At the SevenNet-0+D3(BJ) (machine-learned potential) level, KAuF6 (potassium hexafluoroaurate) in No. 148 shows a lowest zone-center optical phonon frequency (negative if imaginary) of 71.64 cm⁻¹.
At the rVV10 level, PtNO2F6 in No. 65 (at 3 GPa) shows a lowest zone-center optical phonon frequency (negative if imaginary) of -42.53 cm⁻¹.